κ-Ga2O3 [Pna21] was studied in DFT-r2SCAN, where its peak electromechanical coupling k² of the shear thickness mode equals 7.2 %, its maximum clamped-film piezoelectric constant e<sub>31</sub>,f equals 0.85 C m⁻² and its largest energy harvesting figure of merit e<sub>31</sub>,f²/ε equals 4.5 GPa.
Within DFT-HSE06, CuSeO3·2H2O [P212121] is found to have a theoretical direct gap E<sub>g</sub>^dir of 4.17 eV.
N-type carriers in Ba1 Cu1 S1 Te2 Y1 [Cmcm] was studied in r2SCAN with spin–orbit coupling (remark: The undoped crystal's own electrons and holes change the coefficient by 10 μV/K or more up to 10¹⁸ per cm³ at 900 K, and the second set's often at heavier doping and lower temperature too. Those values hang on the gap, and on giving electrons and holes the same relaxation time. r2SCAN usually makes a gap too narrow. HSE06 gives these bands a gap of 1.06 eV), where its S at carrier concentration 1e+18 cm⁻³ and T = 600 K equals -488 uV/K, its S at carrier concentration 1e+19 cm⁻³ and T = 600 K equals -295 uV/K and its S at carrier concentration 1e+20 cm⁻³ and T = 600 K equals -123 uV/K.
Ba1 I6 In2 Pb1 [R3] was studied in r2SCAN+rVV10, where its avg. Bader charge (Ba) equals 1.51 e, its avg. Bader charge (Pb) equals 1.05 e, its avg. Bader charge (In) equals 0.65 e and its avg. Bader charge (I) equals -0.64 e.